Task: estimate the SOGGA result for TiMoAs2 (titanium molybdenum arsenide) in Pmc21.
Answer: unit-cell volume 128.0 Å³ and number of formula units Z 2

Q: What does HISS+SOC give for NbV2Si (niobium vanadium silicide) in Ama2?
A: The unit-cell volume is 223.0 Å³ and the number of atoms in the cell is 16.